DFT results

Crystal; Space group; System; Theory; Result
cubic BaTaO3; Pm-3m; wavelength: 496, thickness: 200; r²SCAN; "lowest of the three principal plasma energies 4.84 eV; ω_p,mid/ω_p,max (principal values) 1; width of the transparency window above the lowest plasmon 0.06 eV; reflectance at 496 nm 17 %; plasmonic quality factor −ε_1/ε_2 at 496 nm 0.00; L* value 53"
trigonal HfGa5Al2B4; P-3m1; wavelength: 532, thickness: 10; GGA-PBEsol; "lowest of the three principal plasma energies 3.79 eV; reflectance at 532 nm 82 %; plasmonic quality factor −ε_1/ε_2 at 532 nm 1.49; L* value 93; red–green coordinate a* 0.00; b* color value (+ yellow, − blue) 2"
cubic BaSb3Te4; Pm-3m; wavelength: 633, thickness: 10; GGA-PBEsol; "lowest of the three principal plasma energies 7.95 eV; ω_p,mid/ω_p,max (principal values) 1; width of the transparency window above the lowest plasmon 0.00 eV; reflectance at 633 nm 82 %; plasmonic quality factor −ε_1/ε_2 at 633 nm 2.21; L* value 91"
orthorhombic Na2InPb; Pmmm; -; r2SCAN+rVV10; "lowest of the three principal plasma energies 5.62 eV; integrated solar absorptance A_sol of an optically flat surface 18 %; plasmonic quality factor −ε_1/ε_2 at 633 nm 6.04; reflectance at 633 nm 65 %; daylight transmittance at a film thickness of 10 nm 62 %; ΔR between polarizations at 633 nm 89 points"
trigonal Th3C2Te; P-3m1; wavelength: 633, thickness: 10; GGA-PBEsol; "lowest of the three principal plasma energies 0.87 eV; ω_p,mid/ω_p,max (principal values) 1; reflectance at 633 nm 37 %; plasmonic quality factor −ε_1/ε_2 at 633 nm 0.00; L* value 69; red–green coordinate a* -4"
CsLuI3; P63/mmc; -; r2SCAN+rVV10; "lowest of the three principal plasma energies 1.22 eV; integrated solar absorptance A_sol of an optically flat surface 80 %; plasmonic quality factor −ε_1/ε_2 at 633 nm 0.00; reflectance at 633 nm 7 %"
orthorhombic SrAc2Te7; Cmmm; -; r2SCAN+rVV10; "lowest of the three principal plasma energies 0.36 eV; integrated solar absorptance A_sol of an optically flat surface 46 %; plasmonic quality factor −ε_1/ε_2 at 555 nm 0.63; reflectance at 555 nm 62 %; ΔR between polarizations at 555 nm 59 points"
trigonal CaMg7B2; P3m1; wavelength: 564, thickness: 10; GGA-PBEsol; "lowest of the three principal plasma energies 3.54 eV; ω_p,mid/ω_p,max (principal values) 1; reflectance at 564 nm 87 %; plasmonic quality factor −ε_1/ε_2 at 564 nm 3.02; L* value 95; red–green coordinate a* 1"
tetragonal Na3SrNiGe; P4/nmm; wavelength: 633, thickness: 10; GGA-PBEsol; "lowest of the three principal plasma energies 2.72 eV; ω_p,mid/ω_p,max (principal values) 1; reflectance at 633 nm 70 %; plasmonic quality factor −ε_1/ε_2 at 633 nm 1.50; L* value 84; red–green coordinate a* 2"
tetragonal CaSn; P4/mmm; wavelength: 555, thickness: 10; GGA-PBEsol; "lowest of the three principal plasma energies 3.11 eV; ω_p,mid/ω_p,max (principal values) 1; reflectance at 555 nm 46 %; plasmonic quality factor −ε_1/ε_2 at 555 nm 0.02; L* value 75; red–green coordinate a* 7"
CsCuICl2; I4/mcm; -; r2SCAN+rVV10; "lowest of the three principal plasma energies 0.26 eV; integrated solar absorptance A_sol of an optically flat surface 73 %; plasmonic quality factor −ε_1/ε_2 at 633 nm 0.00; reflectance at 633 nm 34 %"
rock-salt TiN; -; -; r²SCAN; "lowest of the three principal plasma energies 7.85 eV; integrated solar absorptance A_sol of an optically flat surface 23 %; plasmonic quality factor −ε_1/ε_2 at 633 nm 3.90; reflectance at 633 nm 86 %; daylight transmittance at a film thickness of 10 nm 72 %; ΔR between polarizations at 633 nm 0 points"